Computed values

PBEsol gives Ti5Cu6Al in Immm, orthorhombic a cell volume V of 330.3 Å³ and a number of formula units Z of 2.
PBE+D3(BJ) predicts that Sr3Ga2O5Cl2 in I4/mmm, tetragonal has a cell volume (24 atoms) of 369.0 Å³ and a volume per atom of 15.37 Å³.
rev-vdW-DF2 gives PtSe2 in P2_1/c, monoclinic a cell volume V of 133.0 Å³ and a number of atoms in the cell of 6.
r²SCAN gives Mg2ZnNiF8 in P-1, triclinic a volume of the conventional unit cell of 132.3 Å³, a number of atoms in the cell of 12 and a volume per atom of 11.02 Å³.